Calculated properties

| crystal | space group | theory | formation energy [eV per atom] |
|---|---|---|---|
| Sc<sub>4</sub>FeGa | C2/c, monoclinic | PBEsol | -0.31 |